Calculated properties

## TlCoGaO4 in Imma
r2SCAN+U results
absolute value of the spin moment μ_S at the Co site (SOC included): 2.63 Bohr magnetons

## Ag3In4La2Zn in P-4m2, #115
DFT-r2SCAN results
Zn 3d orbital occupancy per atom: 10
barycentre of the filled part of the Zn 3d band referenced to the Fermi energy: -7.38 eV
In 5s orbital occupancy per atom: 1.3
barycentre of the filled part of the In 5s band referenced to the Fermi energy: -5.68 eV
In 5p orbital occupancy per atom: 2.5
barycentre of the filled part of the In 5p band referenced to the Fermi energy: -2.29 eV

## Ga2Se2SrTe2 in Cccm, #66
DFT-PBEsol results
bulk modulus B: 30 GPa

## Ca3In2Br8 in C2/m
r2SCAN+rVV10 shifted to the HSE06 gap results
long-wavelength limit of the optical refractive index n_∞: 1.88
high-frequency dielectric constant ε_∞: 3.54
optical constant n at 589 nm: 1.95
birefringence Δn at long wavelengths: 0.034
birefringence at 589 nm: 0.041
Abbe number: 18